With r2SCAN+rVV10, we obtain for Na2ZnTiSe4 (space group I-4) a net magnetization of 0.0 μB/atom.